Simulation summary

[PBEsol] SrIn2O4 (C2): unit cell volume (Z = 4) = 426.8 Å³, volume per atom = 15.24 Å³
[r2SCAN+U] NaCoVSiO6 (#5): unit cell volume = 465.6 Å³, number of atoms in the cell = 40, volume per atom = 11.64 Å³